Task: estimate the DFT-r2SCAN result for Ru₂IrGa₃ [P4/mmm, No. 123].
Answer: E_hull 20 meV per atom, E_coh 5.10 eV atom⁻¹, DOS at EF 0.58 per eV per atom, bare electronic specific heat coefficient γ 8.28 mJ/(mol K²), calculated density 12.32 g cm⁻³ and formation energy per atom including spin-orbit coupling -0.387 eV atom⁻¹

Task: estimate the DFT-r2SCAN result for ScZr₂Ni₂ [C2/m, No. 12].
Answer: E_hull 38 meV per atom, E_coh 5.30 eV atom⁻¹, DOS at EF 0.70 per eV per atom, bare electronic specific heat coefficient γ 8.25 mJ/(mol K²) and calculated density 6.35 g cm⁻³

Task: estimate the DFT-r2SCAN result for CaMgGa₂ [P4/mmm, No. 123].
Answer: E_hull 100 meV per atom, E_coh 2.72 eV atom⁻¹, DOS at EF 0.27 per eV per atom, bare electronic specific heat coefficient γ 2.56 mJ/(mol K²) and calculated density 4.02 g cm⁻³

Task: estimate the DFT-r2SCAN result for MgTa₅C₆ [C2/m, No. 12].
Answer: E_hull 0.0 meV per atom, E_coh 7.84 eV atom⁻¹, DOS at EF 0.22 per eV per atom, bare electronic specific heat coefficient γ 6.4 mJ/(mol K²), calculated density 12.5 g cm⁻³ and formation energy per atom including spin-orbit coupling -0.572 eV atom⁻¹

Q: What does DFT-r2SCAN give for Ba₂Ag₇Ga₂ [C2/m, No. 12]?
A: The E_hull is 82 meV per atom, the E_coh is 2.88 eV atom⁻¹, the DOS at EF is 0.40 per eV per atom, the bare electronic specific heat coefficient γ is 10.4 mJ/(mol K²) and the calculated density is 7.56 g cm⁻³.

Q: What does DFT-r2SCAN give for Y₃Rh₅B₂ [P4/mbm, No. 127]?
A: The E_hull is 10 meV per atom, the E_coh is 6.02 eV atom⁻¹, the DOS at EF is 0.35 per eV per atom, the bare electronic specific heat coefficient γ is 8.3 mJ/(mol K²) and the calculated density is 8.56 g cm⁻³.

Q: What does DFT-r2SCAN give for Mn₂Pd₉In [P4/mmm, No. 123]?
A: The E_hull is 13 meV per atom, the E_coh is 4.21 eV atom⁻¹, the DOS at EF is 0.73 per eV per atom, the bare electronic specific heat coefficient γ is 20.6 mJ/(mol K²) and the calculated density is 10.76 g cm⁻³.

Q: What does DFT-r2SCAN give for Y₅Sn₁₁ [Immm, No. 71]?
A: The E_hull is 10 meV per atom, the E_coh is 4.12 eV atom⁻¹, the DOS at EF is 0.40 per eV per atom, the bare electronic specific heat coefficient γ is 15.2 mJ/(mol K²), the calculated density is 6.95 g cm⁻³ and the formation energy per atom including spin-orbit coupling is -0.590 eV atom⁻¹.

Task: estimate the DFT-r2SCAN result for Hf₆NiTe₂ [P6̄2m, No. 189].
Answer: E_hull 0.0 meV per atom, E_coh 5.77 eV atom⁻¹, DOS at EF 0.44 per eV per atom, bare electronic specific heat coefficient γ 9.36 mJ/(mol K²), calculated density 12.52 g cm⁻³ and formation energy per atom including spin-orbit coupling -0.501 eV atom⁻¹

Task: estimate the DFT-r2SCAN result for CoPtGa₂ [P4/mmm, No. 123].
Answer: E_hull 119 meV per atom, E_coh 4.37 eV atom⁻¹, DOS at EF 0.33 per eV per atom, bare electronic specific heat coefficient γ 3.12 mJ/(mol K²), calculated density 12.3 g cm⁻³ and formation energy per atom including spin-orbit coupling -0.335 eV atom⁻¹

Task: estimate the DFT-r2SCAN result for Fe₂Rh₃Pt₂ [Cmmm, No. 65].
Answer: E_hull 113 meV per atom, E_coh 5.41 eV atom⁻¹, DOS at EF 0.92 per eV per atom, bare electronic specific heat coefficient γ 15.26 mJ/(mol K²), calculated density 13.67 g cm⁻³ and formation energy per atom including spin-orbit coupling -0.109 eV atom⁻¹

Task: estimate the DFT-r2SCAN result for BaCoRhAs₂ [I4̄m2, No. 119].
Answer: E_hull 4 meV per atom, E_coh 4.37 eV atom⁻¹, DOS at EF 0.51 per eV per atom, bare electronic specific heat coefficient γ 6.05 mJ/(mol K²) and calculated density 7.11 g cm⁻³

Task: estimate the DFT-r2SCAN result for FeCo₃Ga₂ [P3̄m1, No. 164].
Answer: E_hull 8 meV per atom, E_coh 4.31 eV atom⁻¹, DOS at EF 0.25 per eV per atom, bare electronic specific heat coefficient γ 3.60 mJ/(mol K²) and calculated density 8.91 g cm⁻³

Q: What does DFT-r2SCAN give for Zr4CuAl2 [I4mm]?
A: The E_hull is 83 meV per atom, the E_coh is 5.14 eV atom⁻¹, the DOS at EF is 0.67 per eV per atom, the bare electronic specific heat coefficient γ is 10.99 mJ/(mol K²) and the calculated density is 5.95 g cm⁻³.

Task: estimate the DFT-r2SCAN result for Cu₈Zn₂Ga [C2/m, No. 12].
Answer: E_hull 8 meV per atom, E_coh 3.44 eV atom⁻¹, DOS at EF 0.27 per eV per atom, bare electronic specific heat coefficient γ 7.2 mJ/(mol K²) and calculated density 8.88 g cm⁻³

Task: estimate the DFT-r2SCAN result for ScZrFeGe₂ [C2/m, No. 12].
Answer: E_hull 47 meV per atom, E_coh 5.11 eV atom⁻¹, DOS at EF 0.36 per eV per atom, bare electronic specific heat coefficient γ 4.20 mJ/(mol K²) and calculated density 6.48 g cm⁻³

Task: estimate the r2SCAN+rVV10 result for LaAuSe [P4/nmm, No. 129].
Answer: E_hull 66 meV per atom, E_coh 5.16 eV atom⁻¹, DOS at EF 0.16 per eV per atom, bare electronic specific heat coefficient γ 1.17 mJ/(mol K²), calculated density 9.07 g cm⁻³ and formation energy per atom including spin-orbit coupling -1.563 eV atom⁻¹

Task: estimate the DFT-r2SCAN result for Nb₅NiRu₆ [Immm, No. 71].
Answer: E_hull 59 meV per atom, E_coh 6.45 eV atom⁻¹, DOS at EF 0.68 per eV per atom, bare electronic specific heat coefficient γ 19.2 mJ/(mol K²) and calculated density 10.24 g cm⁻³

Task: estimate the r2SCAN+rVV10 result for Y₄GeTe₂Se [P2/m, No. 10].
Answer: E_hull 0.0 meV per atom, E_coh 5.31 eV atom⁻¹, DOS at EF 0.35 per eV per atom, bare electronic specific heat coefficient γ 6.56 mJ/(mol K²), calculated density 5.91 g cm⁻³ and formation energy per atom including spin-orbit coupling -1.663 eV atom⁻¹

Q: What does DFT-r2SCAN give for Hf3RuPd2 [P4/mmm]?
A: The E_hull is 55 meV per atom, the E_coh is 6.29 eV atom⁻¹, the DOS at EF is 0.56 per eV per atom, the bare electronic specific heat coefficient γ is 7.98 mJ/(mol K²), the calculated density is 13.28 g cm⁻³ and the formation energy per atom including spin-orbit coupling is -0.694 eV atom⁻¹.

Task: estimate the DFT-r2SCAN result for LaHfSn₃ [P6₃/mmc, No. 194].
Answer: E_hull 33 meV per atom, E_coh 4.58 eV atom⁻¹, DOS at EF 0.25 per eV per atom, bare electronic specific heat coefficient γ 2.90 mJ/(mol K²), calculated density 8.21 g cm⁻³ and formation energy per atom including spin-orbit coupling -0.569 eV atom⁻¹

Task: estimate the DFT-r2SCAN result for EuZn [Pm3̄m, No. 221].
Answer: E_hull 0.0 meV per atom, E_coh 2.12 eV atom⁻¹, DOS at EF 0.72 per eV per atom, bare electronic specific heat coefficient γ 3.38 mJ/(mol K²) and calculated density 7.02 g cm⁻³

Task: estimate the DFT-r2SCAN result for Hf₃Zn₇Al₂ [R3̄m, No. 166].
Answer: E_hull 71 meV per atom, E_coh 3.30 eV atom⁻¹, DOS at EF 0.35 per eV per atom, bare electronic specific heat coefficient γ 10.0 mJ/(mol K²), calculated density 9.17 g cm⁻³ and formation energy per atom including spin-orbit coupling -0.248 eV atom⁻¹

Q: What does DFT-r2SCAN give for AgSn₅ [Cmmm, No. 65]?
A: The E_hull is 239 meV per atom, the E_coh is 2.96 eV atom⁻¹, the DOS at EF is 0.50 per eV per atom, the bare electronic specific heat coefficient γ is 7.08 mJ/(mol K²), the calculated density is 7.50 g cm⁻³ and the formation energy per atom including spin-orbit coupling is 0.245 eV atom⁻¹.